| crystal | space group | functional | remark | result |
|---|---|---|---|---|
| tetragonal Al₄As₃Sb | P4̄m2 | BEEF-vdW | - | volume of the conventional unit cell (8 atoms) 202.5 Å³ |
| tetragonal Pa₂HO₃ | P4̄m2 | DFT (r2SCAN) | - | volume of the conventional unit cell (Z = 1) 80.88 Å³; volume per atom 13.48 Å³ |
| monoclinic ZrTiGe₂ | P2/m | optB88-vdW | - | volume of the conventional unit cell (4 atoms) 72.06 Å³; volume per atom 18.02 Å³ |
| cubic Cu | Fm3̄m | PW91 | - | volume of the conventional unit cell 47.77 Å³; number of atoms in the cell 4 |
| Al4TeSeS2 | P3m1 | DFT-LDA | - | volume of the conventional unit cell 189.7 Å³; number of atoms in the cell 8; volume per atom 23.71 Å³ |
| rhombohedral Mn₄STe₃ | R3m | PET-OMat-S (machine-learned potential) | not the ground state | volume of the conventional unit cell (hexagonal axes) 703.2 Å³; number of atoms in the cell 24; volume per atom 29.30 Å³ |
| monoclinic Na₃TaO₄ | C2/c | r²SCAN+rVV10 | - | volume of the conventional unit cell (Z = 8) 755.8 Å³; volume per atom 11.81 Å³ |
| hexagonal Cr₄AuGaC₂ | P6̄m2 | DFT (r2SCAN) | - | volume of the conventional unit cell (Z = 1) 90.55 Å³ |
| monoclinic Y₃Ga₂Ge₂ | C2/m | r²SCAN+D3(BJ) | - | volume of the conventional unit cell 304.6 Å³; number of formula units Z 2; volume per atom 21.76 Å³ |
| tetragonal TiN₂ | I4/mcm | DFT (PBE) | - | volume of the conventional unit cell (Z = 4) 100.3 Å³ |
| hexagonal Ti₃Fe₂Al₃ | P6̄2m | DFT (r2SCAN) | - | volume of the conventional unit cell 120.1 Å³; number of atoms in the cell 8; volume per atom 15.01 Å³ |
| BiNiO3 | Imma | OFR2 | - | volume of the conventional unit cell (20 atoms) 220.6 Å³ |
| B33 TiNi | - | DFT (r2SCAN) | - | volume of the conventional unit cell 108.2 Å³; number of formula units Z 4 |
| cubic LiS₂ | Pa3̄ | PET-MAD-S 1.6 (machine-learned potential) | - | volume of the conventional unit cell 224.5 Å³; number of formula units Z 4 |
| 2H-CuAlO2 | P63/mmc | MACE-MPA-0 (machine-learned potential) | - | volume of the conventional unit cell 82.54 Å³; number of formula units Z 2 |
| tetragonal Ta₂Zr₂GeSi | P4mm | DFT (r2SCAN) | - | volume of the conventional unit cell 107.3 Å³; number of formula units Z 1 |